Computed values

- RuSn₂ in #140: r²SCAN mean imaginary dielectric constant ε₂ due to interband transitions at wavelengths of 800 to 2500 nm 28
- Cu₂GeO₃ in #44, n-type carriers: r²SCAN+SOC (remark: The undoped crystal's own electrons and holes change the coefficient by 10 μV/K or more up to 10¹⁹ per cm³ at 300 K, up to 10²⁰ at 600 K and up to 10²⁰ at 900 K, and the second set's often at heavier doping and lower temperature too. Those values hang on the gap, and on giving electrons and holes the same relaxation time. r2SCAN can close a real gap. HSE06 gives these bands a gap of 1.30 eV) Seebeck coefficient S at room temperature and doping concentration 1e+18 cm⁻³ -79 uV/K, Seebeck coefficient S at room temperature and doping concentration 1e+19 cm⁻³ -86 uV/K, Seebeck coefficient S at room temperature and doping concentration 1e+20 cm⁻³ -55 uV/K
- RbK₂InCl₄ in #10: r²SCAN+rVV10 splitting of the top two valence bands 1.63 eV
- Ca₂Ni₃PdSb₄ in #115: r²SCAN unscreened plasma energy of the conduction electrons 4.14 eV, minimum Drude plasma frequency over polarization directions 3.52 eV, lowest plasmon energy ħω_pl 14.60 eV, −ε′/ε″ (633 nm) 0.40, opaque-surface solar absorptance α_sol 42 %, visible light transmission (VLT) through a 10 nm film 47 %